Calculated properties

tetragonal Rb2SCl4IBr in I4mm was studied in DFT-PBEsol, where its volume of the unit cell equals 527.6 Å³ and its number of formula units Z equals 2.